1. Rb2HgSnTe4 (space group I-42m): r2SCAN+rVV10 E_form -0.70 eV per atom
2. magnesium tin nitride (space group P4/mmm, no. 123), no spin: r²SCAN ρ 6.43 g/cc, energy of cohesion 3.95 eV per atom, Fermi-level density of states 0.087 per eV per atom
3. PtNiGeSi (space group P2_1/m, no. 11), -2.25% biaxial strain in the (100) plane, other dimensions held: PET-OMAD-S (machine-learned potential) energy relative to the unstrained structure 16.98 meV atom⁻¹, average in-plane stress (tensile positive) -9.145 GPa
4. KNiO2 (space group C2/m, no. 12): r2SCAN+rVV10 E_form -1.31 eV per atom
5. iron(III) selenide (space group Pmmn, no. 59): r²SCAN ρ 4.61 g/cc, energy of cohesion 3.73 eV per atom
6. ilmenite-type lithium tantalate: r²SCAN r2SCAN high-frequency relative permittivity 3.87; vs experiment: LiTaO3 (R3c): electronic permittivity = 4.527 (single crystal, along c, 300 K, polarized infrared reflectivity)
7. Mn6NiZnSn (space group Imm2): r²SCAN max. atomic moment 3.67 Bohr magnetons, spontaneous magnetization 0.00 T, Fermi-level spin polarization magnitude 0.0 %, E(lowest non-FM order) − E(FM) -144 meV per magnetic atom
8. La2Ru2I (space group P63/mmc): GGA-PBEsol current spin polarization P (majority minus minority) 0.0 %, intermediate-to-minimum plasma frequency ratio 2.7